Computed values

## Au2Ca2PSb [P3m1]
DFT-PBEsol results
average volume per atom: 22.3 Å³ per atom

## N2SnU2 [I4/mmm]
DFT-r2SCAN results
ħω_p: 2.95 eV
rms band velocity at the Fermi level: 2.71 ×10⁵ m/s
resistivity–mean free path product (ρλ): 23.3 ×10⁻¹⁶ Ω m²
minimum plasma energy ħω_p: 1.09 eV
largest intraband plasma frequency: 3.53 eV
ρλ product along the best axis: 17.6 ×10⁻¹⁶ Ω m²

## AgF11PdSn2 [C2/m]
DFT-r2SCAN results
critical temperature for antiferromagnetic order: 26 K
mean-field critical temperature: 42 K
Weiss temperature θW: -41 K
bandwidth of the spin-wave dispersion: 11 meV
maximum spin-wave velocity: 7.3 km s⁻¹
minimum spin-wave velocity: 2.6 km s⁻¹

## Hf3PtS4Se4 [Cm], neutral S vacancy (site 1 of 4), 24-atom cell
GW (G0W0 from r2SCAN) results
calculated widest band gap in the vicinity of the Fermi level: 1.187 eV
calculated ε(lowest unoccupied) − ε(highest occupied): 1.187 eV

## C20H16Cl2N4O8Pt [P-1]
r2SCAN+rVV10 results
Pugh ratio (K/G): 2.68
longitudinal sound velocity vL: 3.43 km s⁻¹
transverse elastic wave velocity vt: 1.71 km s⁻¹
mean acoustic wave velocity: 1.92 km s⁻¹
Debye temperature: 266 K
κL,min: 0.82 W/m·K

## face-centered cubic silver, substitutional Pb, 1 out of 27
DFT-r2SCAN results
a: 4.136 Å
doped-site bond distance d_avg, averaged over the 12 nearest neighbours: 2.978 Å
relative variation of the volume per atom: 2.409 %

## FeMnPdPt [Imm2], lattice fixed to that of MnFePtNi
MS-PBEl results
mean density of states in a window of roughly ±0.4 eV centred on EF: 0.840 states/eV per atom
max. atomic spin moment ms: 3.341 Bohr magnetons

## Ag3NbS4 [P-43m], mobile holes (h⁺)
r2SCAN + spin-orbit coupling results
absolute Seebeck coefficient S(T = 300 K) at doping level N = 1e+18 cm⁻³: 541 μV/K
absolute Seebeck coefficient S(T = 300 K) at doping level N = 1e+19 cm⁻³: 349 μV/K
absolute Seebeck coefficient S(T = 300 K) at doping level N = 1e+20 cm⁻³: 193 μV/K
absolute Seebeck coefficient S(T = 300 K) at doping level N = 1e+21 cm⁻³: 75 μV/K

## Ag2InGaTe4 [I-4]
r2SCAN+rVV10 results
max. principal κL (300 K, BTE, r2SCAN): 1.48 W/m·K

## SrMgPt [Pnma]
DFT-r2SCAN results
maximum phonon frequency: 251 cm^-1
average phonon frequency ⟨ω⟩: 132 cm^-1
Debye temperature from the mean lattice vibrational frequency: 253 K
largest frequency gap in the phonon band structure: 45 cm^-1
ZPVE: 24.6 meV atom⁻¹
cV(298 K): 0.234 J/(g K)

## Cl4O2OsRb2 [I4/mmm]
r2SCAN+rVV10 results
conduction-band effective mass: 9.70 mₑ

## BaSrS6 [Pc], 2 + 2 superlattice
DFT-HSE06 results
average volume per atom: 27.1 Å³ per atom

## Fe5NiTi6 [Cmmm]
DFT-r2SCAN results
net spin moment: 0.17 Bohr magnetons per atom

## SeTe2Zn3 [Cc], N-for-Se substitution
DFT-HSE06 results
charge-state transition level (0/-) referenced to the VBM: 0.06 eV
charge-state transition level (0/-) under the CBM: 2.17 eV

## amorphous Zr-B (38 at.% B, balance Zr)
DFT-r2SCAN results
remark: a learned potential made the glass
mass density: 6.08 g/cm³

## AgAsBa [P-6m2]
r2SCAN+rVV10 results
As-site Vzz: -10.7 ×10²¹ V/m²
As quadrupolar asymmetry parameter ηQ: 0.00
absolute value of the nuclear quadrupole coupling constant of arsenic: 80.3 MHz
position of the highest-frequency peak in the arsenic NQR spectrum: 40.2 MHz